Within HSE06, Tl4Pt2S2TeSe (space group Cm) is found to have a volume of the conventional unit cell of 542.7 Å³ and a number of atoms in the cell of 20. CaNb2O(P4O13)(P2O7) (space group C2/m) was studied in r²SCAN, where its volume of the conventional unit cell (120 atoms) equals 1754 Å³ and its volume per atom equals 14.62 Å³. Sc4PAsBiSb (space group Imma) was studied in GGA-PBEsol, where its volume of the conventional unit cell (Z = 4) equals 705.1 Å³. Within HSE06, CdHg3Te4 (space group I-42m) is found to have a volume of the conventional unit cell of 564.2 Å³ and a number of formula units Z of 2. Within r²SCAN, YIr2Be2 (space group I4/mmm) is found to have a volume of the conventional unit cell of 149.4 Å³ and a number of atoms in the cell of 10. Within SevenNet-0 (machine-learned potential), Ca2ZnO2Cl2 (space group I4/mmm) is found to have a volume of the conventional unit cell (Z = 2) of 235.1 Å³ and a volume per atom of 16.79 Å³. Within GFN1-xTB (tight binding), CaTi2O4 (space group Cmcm) is found to have a volume of the conventional unit cell of 209.2 Å³ and a number of formula units Z of 4. Within LDA, Pb3ZnSeTe3 (space group P3m1) is found to have a volume of the conventional unit cell of 288.6 Å³ and a number of atoms in the cell of 8. Tl2SCl6 (space group Fm-3m) was studied in optPBE-vdW, where its volume of the conventional unit cell equals 968.0 Å³, its number of formula units Z equals 4 and its volume per atom equals 26.89 Å³. Ti2Sn3 (space group Fdd2) was studied in PET-OMat-S (machine-learned potential), where its volume of the conventional unit cell equals 873.6 Å³, its number of formula units Z equals 8 and its volume per atom equals 21.84 Å³. orthorhombic perovskite zinc metagermanate was studied in r²SCAN, where its volume of the conventional unit cell equals 185.2 Å³ and its number of atoms in the cell equals 20. Within GGA-PBEsol, CaAg2Se2 (space group P-3m1) is found to have a volume of the conventional unit cell of 111.0 Å³ and a number of atoms in the cell of 5. barium monosilicide (space group Pnma) was studied in GGA-PBEsol, where its volume of the conventional unit cell equals 238.3 Å³, its number of atoms in the cell equals 8 and its volume per atom equals 29.79 Å³. CaAl2HfO6 (space group R32) was studied in r²SCAN, where its volume of the conventional unit cell (hexagonal axes, Z = 3) equals 292.6 Å³. CeFe2Ge2 (space group I4/mmm) was studied in r²SCAN, where its volume of the conventional unit cell equals 176.0 Å³ and its number of formula units Z equals 2. Within r²SCAN, MgTaOsIr (space group F-43m) is found to have a volume of the conventional unit cell (Z = 4) of 244.3 Å³.